DFT results

We ran r2SCAN+rVV10 shifted to the HSE06 gap on monoclinic Tl$_{2}$NbI$_{4}$Br$_{2}$ [C2/m] and found that its calculated offset of the absorption onset above the band gap is 0.34 eV, its photon energy hν at the 10 per micron onset of direct absorption is 2.63 eV, its direct absorption coefficient at 589 nm is 0.69 per μm and its ideal solar cell efficiency η (thickness L = 0.5 μm, direct absorption) is 12.3 %.